DFT results

| Crystal | Space group | Functional | Energy above the ground-state hull [meV/atom] | Cohesive energy per atom [eV/atom] | Fermi-level density of states [per eV per atom] | Bare Sommerfeld coefficient [mJ/(mol K²)] | D_calc [g/cc] |
|---|---|---|---|---|---|---|---|
| orthorhombic YSc2Zn | No. 71 | DFT-r2SCAN | 48 | 3.59 | 1.06 | 9.96 | 4.26 |